Formula; Space group; Theory; Result
Mg2ZrO4; Pbam, No. 55; PBEsol; "unit cell volume 159.8 Å³; number of formula units Z 2"
CsInSb; C2/m; r2SCAN+rVV10; "unit cell volume 488.2 Å³; number of formula units Z 4; volume per atom 40.68 Å³"
ZrSnS4; P2/m, No. 10; PET-MAD-S 1.6+D3(BJ) (machine-learned potential); unit cell volume (6 atoms) 138.0 Å³
MgZn3O4; I4/mmm, No. 139; LDA; "unit cell volume 148.1 Å³; number of atoms in the cell 16; volume per atom 9.256 Å³"
Cd4ZnS4Se; R3m, No. 160; Stillinger-Weber (force field); "unit cell volume (hexagonal axes) 732.6 Å³; number of formula units Z 3"
YScTa2O8; P2, No. 3; PBEsol; "unit cell volume 144.9 Å³; number of atoms in the cell 12; volume per atom 12.07 Å³"
Y3Au2Sn4; C2/m, No. 12; r2SCAN; unit cell volume (Z = 2) 457.9 Å³
Rb2TlH3S3; Cm, No. 8; HSE06; unit cell volume (18 atoms) 476.5 Å³
CuHgAl4; P4/mmm; LDA; "unit cell volume 103.8 Å³; number of atoms in the cell 6; volume per atom 17.30 Å³"
Tl2POF5; I4mm, No. 107; r2SCAN+rVV10; "unit cell volume (18 atoms) 289.8 Å³; volume per atom 16.10 Å³"
alpha-quartz GeO2; P3221; SevenNet-0 (machine-learned potential); "unit cell volume (9 atoms) 128.9 Å³; volume per atom 14.32 Å³"
InSe; Pnnm; r2SCAN+D3(BJ); unit cell volume (8 atoms) 210.2 Å³
CsKPaCl6; P-31c, No. 163; r2SCAN+rVV10; unit cell volume (Z = 2) 623.7 Å³
Ni6GaAl5; Cmmm, No. 65; r2SCAN; unit cell volume (24 atoms) 282.2 Å³
RbK2NaI4; P2/m, No. 10; rev-vdW-DF2; "unit cell volume (8 atoms) 342.6 Å³; volume per atom 42.82 Å³"
AtIBr; P-1; r2SCAN+rVV10; unit cell volume (Z = 4) 528.0 Å³
In2GaSb3; Cmc2_1, No. 36; PET-OMat-S+D3(BJ) (machine-learned potential); unit cell volume (24 atoms) 787.8 Å³
SrNiSi3; Fmm2; PBEsol; "unit cell volume 333.2 Å³; number of atoms in the cell 20"
Zr2PtSi2; Immm, No. 71; r2SCAN; "unit cell volume 169.2 Å³; number of formula units Z 2"
Be2SiGeP3Sb; P1, No. 1; r2SCANh; "unit cell volume 149.6 Å³; number of atoms in the cell 8"
AgInTeSe; P1, No. 1; BEEF-vdW; "unit cell volume (Z = 3) 317.6 Å³; volume per atom 26.47 Å³"
Au2ThCl6; Ibam, No. 72; r2SCAN+rVV10; unit cell volume (Z = 4) 1006 Å³
Ti2OS2; P-6m2; PBEsol; unit cell volume (Z = 1) 75.48 Å³
KAlTe2; I4/mcm, No. 140; PBE; unit cell volume (16 atoms) 537.3 Å³
NaMoO3; Pm-3m; PBEsol; "unit cell volume 57.62 Å³; number of atoms in the cell 5; volume per atom 11.52 Å³"
MgHfTiO5; Cmc2_1, No. 36; PBEsol; "unit cell volume 390.2 Å³; number of formula units Z 4"
La6OsI10; P-1, No. 2; r2SCAN+rVV10; "unit cell volume 709.8 Å³; number of atoms in the cell 17"
Li2NaPb; Fm-3m, No. 225; PBEsol; "unit cell volume (16 atoms) 336.5 Å³; volume per atom 21.03 Å³"
BaNdAl3O7; Cmm2, No. 35; r2SCAN; unit cell volume (48 atoms) 670.6 Å³
Pt16ZrBi; C2/m; HSEsol; "unit cell volume (Z = 2) 555.8 Å³; volume per atom 15.44 Å³"
Hf2RhHg3; P4mm, No. 99; PET-MAD-S 1.6 (machine-learned potential); unit cell volume (6 atoms) 119.5 Å³
Rb2CdZnF6; Fm-3m, No. 225; PET-MAD-S 1.6 (machine-learned potential); "unit cell volume 614.4 Å³; number of formula units Z 4; volume per atom 15.36 Å³"